Calculated properties

Compound & Space group & Method & Unit cell volume (44 atoms) [Å³] \\
\hline
monoclinic O28Sb5Y11 & Pm & r2SCAN & 587.0 \\